DFT results

Nb3VN4 (niobium vanadium nitride) (space group P-6m2, No. 187) by PBE => cell volume 83.20 Å³, number of atoms in the cell 8, volume per atom 10.40 Å³
Ni8H (space group Fm-3m) by r2SCAN => cell volume 345.6 Å³, number of formula units Z 4, volume per atom 9.600 Å³
Pt4Pd (space group R-3m) by r2SCAN+D3(BJ)-ATM => cell volume (hexagonal axes, 15 atoms) 226.6 Å³
LiI (space group Fm-3m) by LDA => cell volume 196.3 Å³, number of formula units Z 4, volume per atom 24.54 Å³
WHfS2Se2 (space group P3m1, No. 156) by PBE+D3(BJ) => cell volume 123.0 Å³, number of atoms in the cell 6
Be2Ti intermetallic (space group P6/mmm, No. 191) by LDA => cell volume 32.55 Å³, number of atoms in the cell 3
LaPdSiN (space group P4/nmm, No. 129) by HSE06 => cell volume 132.3 Å³, number of atoms in the cell 8
VW7N8 (space group P3m1) by SevenNet-0 (machine-learned potential) => cell volume (16 atoms) 162.7 Å³, volume per atom 10.17 Å³
CaHgTi2O6 (calcium mercury titanium oxide) (space group Ama2, No. 40) by r2SCANh => cell volume 448.0 Å³, number of formula units Z 4
AgAl3As2Se2 (space group P-4m2) by r2SCAN => cell volume (8 atoms) 190.3 Å³
δ-ZrH2 (space group Fm-3m) by rev-vdW-DF2 => cell volume 109.3 Å³, number of formula units Z 4, volume per atom 9.112 Å³
LaPdIn2 (space group Fm-3m) by r2SCAN => cell volume (Z = 4) 375.7 Å³
monoclinic FeNbO4 (space group P2/c, No. 13) by PBE => cell volume (12 atoms) 133.8 Å³
NaHg2 (space group P6/mmm) by LAK => cell volume 89.42 Å³, number of atoms in the cell 3
Ru3Co2Al5 intermetallic (space group R-3m, No. 166) by PBEsol => cell volume (hexagonal axes, 30 atoms) 374.4 Å³
body-centered cubic Rb by PET-OMat-S (machine-learned potential) => cell volume (2 atoms) 180.5 Å³, volume per atom 90.23 Å³
Mg4Tb2Fe3Al5 intermetallic (space group Ama2, No. 40) by PBE => cell volume (56 atoms) 1028 Å³
CsLi2Sb (cesium lithium antimonide) (space group Pmmn, No. 59) by PET-OMat-S (machine-learned potential) => cell volume 257.9 Å³, number of atoms in the cell 8
PbSnSe2 (space group C2/m) by MACE-MPA-0 (machine-learned potential) => cell volume 693.1 Å³, number of formula units Z 6
Mn22GaB6 (space group F-43m) by r2SCAN => cell volume (116 atoms) 1300 Å³
La4N3 (space group I4/mmm) by r2SCAN+SOC => cell volume 295.3 Å³, number of formula units Z 2, volume per atom 21.09 Å³
TiMnCo4Si2 (titanium manganese cobalt silicide) (space group P4/nmm, No. 129) by PBEsol => cell volume (Z = 2) 177.9 Å³, volume per atom 11.12 Å³
PbI2 (lead iodide) (space group Pnma, No. 62) by PBEsol => cell volume 520.3 Å³, number of formula units Z 4, volume per atom 43.36 Å³
SrPd2SiP (space group I4mm, No. 107) by PET-OMAD-S (machine-learned potential) => cell volume (Z = 2) 175.1 Å³
V5Cr intermetallic (space group Cmmm, No. 65) by r2SCAN => cell volume 154.8 Å³, number of formula units Z 2
SrZn2As2 (strontium zinc arsenide) (space group P-3m1, No. 164) by r2SCAN+rVV10 => cell volume (5 atoms) 110.2 Å³
BaGa2O4 (barium gallium oxide) (space group C2, No. 5) by LDA => cell volume (Z = 4) 422.8 Å³
Y3PtO (yttrium platinum oxide) (space group Cmcm, No. 63) by r2SCAN+rVV10 => cell volume (20 atoms) 409.0 Å³
InGa6Sb7 (indium gallium antimonide) (space group R3, No. 146) by r2SCAN => cell volume (hexagonal axes, Z = 3) 1246 Å³, volume per atom 29.66 Å³
SrSnSe3 (strontium tin selenide) (space group Pnma, No. 62) by PBE => cell volume 567.5 Å³, number of atoms in the cell 20, volume per atom 28.37 Å³
Gd6ZnAl intermetallic (space group P4/mmm, No. 123) by PBE => cell volume 228.1 Å³, number of formula units Z 1, volume per atom 28.51 Å³
ordered HfAs0.5P0.5 (space group R-3m, No. 166) by MACE-MPA-0 (machine-learned potential) => cell volume (hexagonal axes) 224.0 Å³, number of atoms in the cell 12